Simulation summary

PET-MAD-S 1.6 (machine-learned potential) predicts that KLiGeF$_{6}$ (space group P312, No. 149) has a unit cell volume of 128.6 Å³ and a number of atoms in the cell of 9.
LDA+SOC predicts that SiTe$_{2}$ (space group Pa-3, No. 205) has a unit cell volume of 299.9 Å³ and a number of atoms in the cell of 12.
PBE+D3 gives HgSiO3 (space group R32) a unit cell volume (hexagonal axes, Z = 6) of 329.0 Å³ and a volume per atom of 10.97 Å³.
r²SCAN predicts that V4CdO10 (space group Amm2) has a unit cell volume of 441.4 Å³ and a number of atoms in the cell of 30.